DFT results

Crystal & Symmetry & System & Theory & Remark & Result \\
\hline
Ni$_3$S & #12 & - & PBEsol+DMFT & - & electronic heat capacity coefficient γ 15.176 mJ/(mol K²) \\
Ir$_3$In$_2$Sn$_2$ & #12 & - & r2SCAN meta-GGA & - & energy above hull 114 meV/atom; cohesive energy 4.83 eV/atom; states at Fermi level 0.61 per eV per atom; unenhanced Sommerfeld coefficient 10.08 mJ/(mol K²); density 12.33 g/cm³; formation energy with spin-orbit coupling -0.154 eV/atom \\
CaMgSi & #129 & - & DFT (PBEsol) & - & entropy at 298.15 K 84.96 J/(mol K) \\
HfVWSi6 & Fmm2 & - & PBEsol+DMFT & - & electronic heat capacity coefficient γ 5.355 mJ/(mol K²) \\
CrV$_2$MoN$_4$ & #164 & P-3m1 order with 9% unlike pairs & PBEsol+DMFT & - & electronic heat capacity coefficient γ 9.216 mJ/(mol K²) \\
Zr3Nb3Ir2 & Pmm2 & on the lattice of Ti3Nb3Ir2 & PBEsol+DMFT & - & electronic heat capacity coefficient γ 14.168 mJ/(mol K²) \\
Ra$_5$Nb$_4$O$_{15}$ & #164 & - & r2SCAN, harmonic & - & ratio of the lowest phonon gap's upper edge to its lower (1 if there is no gap) by r2SCAN 1.07; zero-point energy by r2SCAN 55.9 meV per atom; vibrational entropy at 298 K by r2SCAN 602 J/(mol K) \\
Nd$_2$CuO$_4$ & #139 & at 1.5 GPa & PBEsol+DMFT & - & electronic heat capacity coefficient γ 3.024 mJ/(mol K²) \\
amorphous In$_{0.95}$Ga$_{0.05}$O$_x$ & - & - & r2SCAN+rVV10 & a learned potential made the glass & vibrational entropy at 300 K 2.73 k_B per atom; zero-point energy 60.0 meV/atom \\
Ti2Te3 & C2/m & - & r2SCAN meta-GGA & - & energy above hull 24 meV/atom; cohesive energy 4.07 eV/atom; states at Fermi level 0.48 per eV per atom; unenhanced Sommerfeld coefficient 5.60 mJ/(mol K²); density 6.19 g/cm³; formation energy with spin-orbit coupling -0.828 eV/atom \\
TiPt$_2$S$_3$Se$_3$ & #156 & -4.5% biaxial strain in the (0001) plane & PBEsol+DMFT & - & electronic heat capacity coefficient γ 2.133 mJ/(mol K²) \\
Ag$_3$AuIn$_8$ & #221 & - & DFT (PBEsol) & - & mean linear thermal expansion coefficient at 300 K 20.67 10⁻⁶/K; mean Grüneisen parameter at 300 K 2.081; heat capacity at constant pressure at 300 K 308.0 J/(mol K); entropy at 298.15 K 564.2 J/(mol K) \\